Within DFT (r2SCAN), La2MgPt3Si4 in No. 115 is found to have an E_form of -1.1 eV atom⁻¹.
Ni2Ru in No. 12 was studied in DFT (r2SCAN), where its E_form equals 0.1 eV atom⁻¹.
Within DFT (r2SCAN), IrKS2 in No. 160 is found to have an E_form of -0.9 eV atom⁻¹.
kieserite-type FeSO4·H2O was studied in DFT (r2SCAN), where its E_form equals -1.4 eV atom⁻¹. Experimentally, FeSO4·H2O (C2/c) has a formation enthalpy of -1243.7 kJ/mol for FeSO4(H2O) (298 K).
Within DFT (r2SCAN), Cl3F5Pd2 in No. 8 is found to have an E_form of -1.0 eV atom⁻¹.
Within PET-OMat-S (machine-learned potential), Na2ZrAs2 in P-3m1 is found to have an E_form of -0.6 eV atom⁻¹.
La2Sn3Zn5 in No. 115 was studied in DFT-PBEsol, where its E_form equals -0.3 eV atom⁻¹.
Within r2SCAN+rVV10, BiCl6LiPb in No. 163 is found to have an E_form of -1.5 eV atom⁻¹.